{"formula": "ZrPt6Ag", "sg": "P4/mmm", "xc": "PET-OMAD-S (machine-learned potential)", "unit cell volume (Z = 1) [Å³]": 124.6}
{"formula": "Ta2VB6", "sg": "R-3m", "xc": "DFT-PBEsol", "unit cell volume (hexagonal axes) [Å³]": 234.1, "number of formula units Z": 3}